First-principles data

Na2ZnGeO4 in Pc, #7 by DFT-r2SCAN (remark: signs depend on the cell's orientation) → electronic term of the EO tensor element r11 0.33 pm/V, electronic term of the EO tensor element r31 -0.08 pm/V, electronic term of the EO tensor element r53 -0.08 pm/V, electronic term of the EO tensor element r62 0.06 pm/V, electronic term of the EO tensor element r13 -0.12 pm/V, electronic term of the EO tensor element r42 0.15 pm/V
Zn3ScAlO6 in R3m, #160 by DFT-r2SCAN (remark: signs depend on the cell's orientation) → electronic term of the EO tensor element r13 -0.25 pm/V, electronic term of the EO tensor element r51 -0.26 pm/V, electronic term of the EO tensor element r22 -0.03 pm/V, electronic term of the EO tensor element r33 -0.01 pm/V
BiInO3 in Pna21 by DFT-r2SCAN (remark: signs depend on the cell's orientation) → electronic term of the EO tensor element r33 1.45 pm/V, electronic term of the EO tensor element r13 0.24 pm/V, electronic term of the EO tensor element r51 0.26 pm/V, electronic term of the EO tensor element r23 0.03 pm/V, electronic term of the EO tensor element r42 0.03 pm/V
Ca4Hf4O11 in Pm, #6 by DFT-r2SCAN (remark: signs depend on the cell's orientation) → electronic term of the EO tensor element r31 1.22 pm/V, electronic term of the EO tensor element r53 1.24 pm/V, electronic term of the EO tensor element r11 -1.58 pm/V, electronic term of the EO tensor element r51 1.21 pm/V, electronic term of the EO tensor element r13 1.31 pm/V, electronic term of the EO tensor element r42 0.63 pm/V
BaSrW2O8 in I-4m2 by DFT-r2SCAN (remark: signs depend on the cell's orientation) → electronic term of the EO tensor element r13 -0.04 pm/V, electronic term of the EO tensor element r51 -0.04 pm/V
Sn3GeO5 in P21 by DFT-r2SCAN (remark: signs depend on the cell's orientation) → electronic term of the EO tensor element r63 -0.34 pm/V, electronic term of the EO tensor element r61 -0.09 pm/V, electronic term of the EO tensor element r41 -0.34 pm/V, electronic term of the EO tensor element r43 0.04 pm/V, electronic term of the EO tensor element r22 0.16 pm/V, electronic term of the EO tensor element r52 -0.34 pm/V
Ba2ZrTiN4 in P4mm by DFT-r2SCAN (remark: signs depend on the cell's orientation) → electronic term of the EO tensor element r51 1.52 pm/V, electronic term of the EO tensor element r13 1.40 pm/V, electronic term of the EO tensor element r33 1.82 pm/V
Sc2(SeO3)3·3H2O in R3c, #161 by DFT-r2SCAN (remark: signs depend on the cell's orientation) → electronic term of the EO tensor element r33 1.21 pm/V, electronic term of the EO tensor element r13 -0.36 pm/V, electronic term of the EO tensor element r51 -0.35 pm/V, electronic term of the EO tensor element r22 0.10 pm/V
Sr2Si5N8 in Pmn21, #31 by DFT-r2SCAN (remark: signs depend on the cell's orientation) → electronic term of the EO tensor element r23 0.19 pm/V, electronic term of the EO tensor element r13 0.39 pm/V, electronic term of the EO tensor element r33 -0.02 pm/V, electronic term of the EO tensor element r42 0.20 pm/V, electronic term of the EO tensor element r51 0.39 pm/V
BaTaNbS6 in P3, #143 by r²SCAN and r²SCAN+rVV10 (remark: signs depend on the cell's orientation) → electronic term of the EO tensor element r33 1.90 pm/V, electronic term of the EO tensor element r11 1.42 pm/V, electronic term of the EO tensor element r51 1.17 pm/V, electronic term of the EO tensor element r13 0.73 pm/V, electronic term of the EO tensor element r22 0.46 pm/V, electronic term of the EO tensor element r41 0.00 pm/V
CaGeS2 in Pmc21, #26 by DFT-r2SCAN (remark: signs depend on the cell's orientation) → electronic term of the EO tensor element r33 1.03 pm/V, electronic term of the EO tensor element r51 2.59 pm/V, electronic term of the EO tensor element r23 0.67 pm/V, electronic term of the EO tensor element r42 0.82 pm/V, electronic term of the EO tensor element r13 1.60 pm/V
HgCd2SeS2 in Cmc21, #36 by r²SCAN and r²SCAN+rVV10 (remark: signs depend on the cell's orientation) → electronic term of the EO tensor element r33 3.02 pm/V, electronic term of the EO tensor element r23 -1.66 pm/V, electronic term of the EO tensor element r42 -1.63 pm/V, electronic term of the EO tensor element r13 -1.62 pm/V, electronic term of the EO tensor element r51 -1.59 pm/V